Rb2MgBr4 in I4/mmm, no. 139 by r2SCAN => ε_elec from r2SCAN 2.78